DFT results

1. Ba₂CaRuO₆ (Fm3̄m, no. 225): PBEsol (remark: not the ground state) bulk modulus 122 GPa
2. MnIn₂GeO₆ (R3, no. 146): r2SCAN+rVV10 largest spin moment on one atom 4.287 μB
3. Sc₂Nb₂C₃ (C2/m, no. 12): r2SCAN elastic constant (C46) 14.0 GPa
4. Ta2BP (P63/mmc): r2SCAN elastic constant (C11) 385 GPa, elastic constant (C12) 125 GPa, elastic constant (C13) 160 GPa, elastic constant (C33) 444 GPa, elastic constant (C44) 224 GPa
5. Tl₂CaSnCl₆ (R3, no. 146): r2SCAN+rVV10 shifted to the HSE06 gap refractive index at 589 nm (across c) 2.03, refractive index at 589 nm (along c) 1.98
6. cubic VN (100)/cubic BaZrO₃ (100), fit 4: r2SCAN+rVV10 shortest distance across 2.19 Å, interface dipole 0.464 eV
7. Ba₂Ag₂SeTeCl₂ (P4mm, no. 99): PBEsol lowest optical phonon at the zone centre (negative if imaginary) 13.78 cm⁻¹, mean electronic relative permittivity 6.692, long-wavelength refractive index (mean over directions) 2.587
8. magnesium manganite (MgMn₂O₄) (I4₁/amd, no. 141), evaluated at temperature T = 300 K: r2SCAN+U median free path (heat carriers) 100 nm, median speed (heat carriers) 3.9 km/s, median lifetime (heat carriers) 21 ps